Calculated properties

formula, symmetry, case, theory, result
Ni2ZnSn3Pb, "Cm, no. 8", -, r2SCAN, formation energy -0.07 eV per atom
LaGdCu2O2Te2, P4mm, -, r2SCAN, energy above hull 29 meV/atom; cohesive energy 5.27 eV/atom; density 7.48 g/cm³; formation energy with spin-orbit coupling -2.022 eV/atom
Mg2Rh5Si3, "Cmc21, no. 36", -, r2SCAN, nearest neighbours (Rh–Si) 2.32 Å; nearest neighbours (Mg–Si) 2.61 Å; nearest neighbours (Mg–Rh) 2.68 Å
AgAlCl4, I-4, -, r²SCAN+rVV10, distance to the next valence band 0.03 eV
kesterite Cu2BeSnSe4, -, Br interstitial, "r²SCAN, against HSE06's band edges", "defect's donor level, below the conduction-band bottom 0.74 eV; defect's acceptor level, above the valence-band top 1.20 eV; defect's deepest level, from the nearer band edge 0.46 eV"
ThRu2Ga2, "Fddd, no. 70", "(111)-oriented surface, slab: large", RPBE, adsorption energy of H by RPBE -0.34 eV; adsorption energy of N by RPBE -0.02 eV; adsorption energy of H less that of N by RPBE -0.32 eV
Sc2CoCuC, "P4/mmm, no. 123", -, r2SCAN, field gradient Vzz (C) -2.36 ×10²¹ V/m²; field gradient's asymmetry (C) 0.00
HfTeSe, "P21/m, no. 11", -, r²SCAN+rVV10, "electrons per atom (filled shells, Hf 5d) 2.7; electrons per atom (filled shells, Te 5s) 1.8; band centre from the Fermi level (filled shells, Te 5s) -11.21 eV; electrons per atom (filled shells, Te 5p) 4.4; band centre from the Fermi level (filled shells, Te 5p) -2.69 eV; electrons per atom (filled shells, Se 4p) 4.5"
YAgTe2, "P-421m, no. 113", Sr on the Ag site, HSE06, transition level above valence band (+1/0) 1.43 eV; transition level below conduction band (+1/0) 0.02 eV
In3Ga2P3As2, "Imm2, no. 44", -, r²SCAN+rVV10, volume 24.2 Å³ per atom
scandium digermanide, "Cmcm, no. 63", -, r2SCAN, mean linear thermal expansion (1000 K) 15.2 ppm/K
Sr3Pt4Ga2, "C2/m, no. 12", -, r2SCAN, absorption of a small sphere in water (400 to 700 nm) 19 μm²/μm³; absorption of a small sphere in water (700 to 1350 nm) 7.4 μm²/μm³